At the PET-OMat-S (machine-learned potential) level, orthorhombic Hf2CoPd intermetallic (#38) shows a cell volume V of 138.4 Å³ and a number of formula units Z of 2.
According to SevenNet-l3i5 (machine-learned potential), rhombohedral Sn2Zn5S6Se (#160) has a cell volume V (hexagonal axes, 42 atoms) of 992.7 Å³.
According to r2SCAN, B2 VFe has a cell volume V (2 atoms) of 25.28 Å³.
According to MACE-MPA-0 (machine-learned potential), tetragonal cesium mercury fluoride Cs2HgF4 (#139) has a cell volume V (14 atoms) of 329.3 Å³ and a volume per atom of 23.52 Å³.
At the r2SCAN+rVV10 level, trigonal lanthanum magnesium phosphide LaMg2P2 (#164) shows a cell volume V of 110.8 Å³ and a number of atoms in the cell of 5.
According to r2SCAN, tetragonal Ti3Pt4 intermetallic (#139) has a cell volume V (14 atoms) of 222.8 Å³.
At the vdW-DF3-opt2 level, Th2PI2 (P-3m1) shows a cell volume V (Z = 1) of 160.9 Å³ and a volume per atom of 32.19 Å³.
At the r2SCAN level, Sr3MoON3F (R3m) shows a cell volume V (hexagonal axes, 27 atoms) of 435.5 Å³.
At the PBE level, Li2MnFeAs2O8 (Pmc21) (remark: not the ground state) shows a cell volume V of 328.6 Å³ and a number of atoms in the cell of 28.
According to r2SCAN, Ti2GaC (R3m) has a cell volume V (hexagonal axes, 12 atoms) of 163.7 Å³ and a volume per atom of 13.64 Å³.
At the r2SCAN level, rhombohedral hafnium lead carbide Hf2PbC (#166) shows a cell volume V (hexagonal axes) of 217.4 Å³, a number of atoms in the cell of 12 and a volume per atom of 18.12 Å³.
According to r2SCAN, tetragonal ordered Ge0.5Si0.5S2 (#82) has a cell volume V of 278.4 Å³, a number of atoms in the cell of 12 and a volume per atom of 23.20 Å³.
At the r2SCAN level, orthorhombic TlScSb2O8 (#65) shows a cell volume V of 300.2 Å³, a number of atoms in the cell of 24 and a volume per atom of 12.51 Å³.
At the r2SCAN level, orthorhombic Cr5Mn intermetallic (#65) (remark: doubtful) shows a cell volume V of 159.3 Å³ and a number of atoms in the cell of 12.
At the MS2 level, A15 Cr3Ir shows a cell volume V (Z = 2) of 101.6 Å³.
At the r2SCAN+U+rVV10 level, monoclinic silver copper chloride AgCuCl4 (#15) shows a cell volume V of 553.2 Å³, a number of formula units Z of 4 and a volume per atom of 23.05 Å³.
According to EAM (force field), rhombohedral Ni2Cu3 intermetallic (#166) has a cell volume V (hexagonal axes) of 172.8 Å³ and a number of formula units Z of 3.
According to PBEsol, monoclinic barium calcium palladium oxide BaCa3Pd2O6 (#5) has a cell volume V of 338.1 Å³, a number of formula units Z of 2 and a volume per atom of 14.09 Å³.
According to PBE, tetragonal magnesium zinc oxide Mg4ZnO5 (#87) has a cell volume V of 194.6 Å³, a number of formula units Z of 2 and a volume per atom of 9.729 Å³.
At the PBEsol level, orthorhombic hafnium ruthenium germanide HfRuGe (#62) shows a cell volume V of 193.9 Å³ and a number of formula units Z of 4.
At the PBEsol level, trigonal Ga5AlP5As (#156) shows a cell volume V of 246.8 Å³ and a number of formula units Z of 1.
According to r2SCAN, PtCo3Ge4 (Pm) has a cell volume V of 110.0 Å³, a number of atoms in the cell of 8 and a volume per atom of 13.75 Å³.
According to PBEsol, tetragonal barium lead tin oxide BaPb2Sn3O9 (#123) has a cell volume V (15 atoms) of 205.5 Å³.
At the PBEsol level, cubic ordered CsI0.75Br0.25 (#229) shows a cell volume V (16 atoms) of 708.5 Å³.
At the r2SCAN level, Sc6Zn5In (Immm) shows a cell volume V (24 atoms) of 459.4 Å³.
According to PET-OMAD-S (machine-learned potential), monoclinic Si5C4Ge (#8) has a cell volume V of 238.3 Å³ and a number of formula units Z of 2.
According to SevenNet-0 (machine-learned potential), Mn4Rh8AlSi3 (Pm-3m) has a cell volume V of 217.5 Å³ and a number of formula units Z of 1.
At the r2SCAN+D3(BJ)-ATM level, triclinic Cu4Ge2Se5S (#1) shows a cell volume V of 248.3 Å³ and a number of formula units Z of 1.
At the PBEsol level, orthorhombic Ca4NPTe (#63) shows a cell volume V of 656.9 Å³ and a number of atoms in the cell of 28.
According to PET-OMAD-S+D3(BJ) (machine-learned potential), tetragonal CdSiN2 (#122) has a cell volume V (Z = 4) of 184.4 Å³ and a volume per atom of 11.53 Å³.
According to rigid-ion Morse (force field), NiTiO3 (R-3) has a cell volume V (hexagonal axes, 60 atoms) of 630.0 Å³.
According to GFN1-xTB (tight binding), Ga2Al2As3Sb (C2) has a cell volume V of 381.8 Å³, a number of formula units Z of 2 and a volume per atom of 23.87 Å³.